Calculated properties

BeZn$_3$S$_4$ in No. 215, +0.8% uniaxial deformation along [001] | PET-OMat-S (machine-learned potential) | E$_{strain}$: 0.299 meV per atom | σ$_{uniaxial}$ (tensile > 0): 0.605 GPa
RbKCu$_4$Cl$_4$I$_2$ in No. 6, +4.5% biaxial strain parallel to (100), zero out-of-plane strain | r²SCAN | E$_{strain}$: 8.755 meV per atom | ⟨σ$_∥$⟩ (tension positive): 1.166 GPa
Sn$_3$GeSi$_8$ in No. 8, -1.5% uniaxial deformation along [001] | GFN1-xTB (tight binding) | E$_{strain}$: 1.048 meV per atom | σ$_{uniaxial}$ (tensile > 0): -0.989 GPa
AgCuS in Cmcm, -3% biaxial strain in the (001) plane | PBEsol | E$_{strain}$: 18.68 meV per atom | ⟨σ$_∥$⟩ (tension positive): -5.870 GPa